Calculated properties

KSnAs (space group P6₃mc, No. 186) was studied in r2SCAN+rVV10 and r2SCAN, where its mean polar LO phonon energy equals 21 meV. BaCaGe (space group Pnma, No. 62) was studied in r²SCAN, where its mean polar LO phonon energy equals 17 meV. Within r2SCAN+rVV10 and r2SCAN, BaSr3Te4 (space group Pm-3m) is found to have a mean polar LO phonon energy of 19 meV. CaBiCuSe₃ (space group P2₁/m, No. 11) was studied in r2SCAN+rVV10 and r2SCAN, where its mean polar LO phonon energy equals 23 meV.